First-principles data

Q: What does r2SCAN meta-GGA give for Ca3ZnON2 (P4/mmm, No. 123)?
A: The Fröhlich polaron constant α of conduction electrons is 2.21, the stabilisation energy of the electron polaron is 132 meV, the electron-polaron mass m_pol is 1.8 m_e, the hole–LO-phonon Fröhlich coupling αh is 1.93, the h⁺ polaron binding energy is 115 meV and the polaron-renormalised hole mass is 1.4 m_e.

Task: estimate the r2SCAN+rVV10 and r2SCAN result for K2Pb3(CO3)3F2 (P63/mmc, No. 194).
Answer: Fröhlich polaron constant α of conduction electrons 4.02, stabilisation energy of the electron polaron 156 meV, electron-polaron mass m_pol 1.7 m_e, hole–LO-phonon Fröhlich coupling αh 8.08 and mean energy of the longitudinal polar phonons 37 meV

Task: estimate the r2SCAN meta-GGA result for BaGa4O7 (Pmn21).
Answer: Fröhlich polaron constant α of conduction electrons 2.76, stabilisation energy of the electron polaron 111 meV, electron-polaron mass m_pol 0.62 m_e and mean energy of the longitudinal polar phonons 39 meV

Q: What does r2SCAN meta-GGA give for Na2Cd(SO4)2·4H2O (P21/c, No. 14)?
A: The Fröhlich polaron constant α of conduction electrons is 4.09, the stabilisation energy of the electron polaron is 197 meV, the electron-polaron mass m_pol is 1.5 m_e and the mean energy of the longitudinal polar phonons is 45 meV.

Task: estimate the r2SCAN meta-GGA result for Zn3V2O8 (C2/c).
Answer: Fröhlich polaron constant α of conduction electrons 4.92, stabilisation energy of the electron polaron 283 meV, electron-polaron mass m_pol 14 m_e, hole–LO-phonon Fröhlich coupling αh 4.62, h⁺ polaron binding energy 263 meV and mean energy of the longitudinal polar phonons 54 meV

Q: What does r2SCAN meta-GGA give for MgHgS2 (Pmc21, No. 26)?
A: The Fröhlich polaron constant α of conduction electrons is 0.977, the stabilisation energy of the electron polaron is 28 meV, the electron-polaron mass m_pol is 0.24 m_e, the hole–LO-phonon Fröhlich coupling αh is 2.21 and the h⁺ polaron binding energy is 66 meV.

Task: estimate the r2SCAN meta-GGA result for Ca4Al6O12(SO4) (I-4, No. 82).
Answer: Fröhlich polaron constant α of conduction electrons 3.42, stabilisation energy of the electron polaron 182 meV, electron-polaron mass m_pol 1.1 m_e and mean energy of the longitudinal polar phonons 51 meV

Task: estimate the r2SCAN+rVV10 and r2SCAN result for CsAuO (I4/mmm, No. 139).
Answer: Fröhlich polaron constant α of conduction electrons 1.97, stabilisation energy of the electron polaron 37 meV, electron-polaron mass m_pol 0.46 m_e, hole–LO-phonon Fröhlich coupling αh 10.3 and mean energy of the longitudinal polar phonons 18 meV

Q: What does r2SCAN+rVV10 and r2SCAN give for monoclinic K2SnCl6?
A: The Fröhlich polaron constant α of conduction electrons is 3.61, the stabilisation energy of the electron polaron is 89 meV, the electron-polaron mass m_pol is 1.5 m_e and the mean energy of the longitudinal polar phonons is 23 meV.

Task: estimate the r2SCAN+rVV10 and r2SCAN result for Sr2ZnSbP (Cmc21, No. 36).
Answer: Fröhlich polaron constant α of conduction electrons 0.993, stabilisation energy of the electron polaron 25 meV, electron-polaron mass m_pol 0.68 m_e, hole–LO-phonon Fröhlich coupling αh 0.691, h⁺ polaron binding energy 17 meV and polaron-renormalised hole mass 0.26 m_e

Task: estimate the r2SCAN meta-GGA result for InGaO3 (R-3).
Answer: Fröhlich polaron constant α of conduction electrons 1.02, stabilisation energy of the electron polaron 75 meV, electron-polaron mass m_pol 0.26 m_e and mean energy of the longitudinal polar phonons 73 meV

Q: What does r2SCAN meta-GGA give for SrTiF6 (R-3, No. 148)?
A: The Fröhlich polaron constant α of conduction electrons is 17.2 and the mean energy of the longitudinal polar phonons is 50 meV.

Task: estimate the r2SCAN+rVV10 and r2SCAN result for MgHg4S5 (I-4m2, No. 119).
Answer: Fröhlich polaron constant α of conduction electrons 0.354, stabilisation energy of the electron polaron 10 meV, electron-polaron mass m_pol 0.069 m_e, hole–LO-phonon Fröhlich coupling αh 1.02, h⁺ polaron binding energy 29 meV and mean energy of the longitudinal polar phonons 28 meV

Task: estimate the r2SCAN meta-GGA result for ZnBeSe2 (Pna21, No. 33).
Answer: Fröhlich polaron constant α of conduction electrons 0.435, stabilisation energy of the electron polaron 18 meV, electron-polaron mass m_pol 0.22 m_e, hole–LO-phonon Fröhlich coupling αh 0.848, h⁺ polaron binding energy 34 meV and polaron-renormalised hole mass 0.98 m_e

Q: What does r2SCAN meta-GGA give for Ag2AuGaF6 (C2/m, No. 12)?
A: The Fröhlich polaron constant α of conduction electrons is 2.96, the stabilisation energy of the electron polaron is 102 meV, the electron-polaron mass m_pol is 1.9 m_e, the hole–LO-phonon Fröhlich coupling αh is 5.31, the h⁺ polaron binding energy is 192 meV and the mean energy of the longitudinal polar phonons is 34 meV.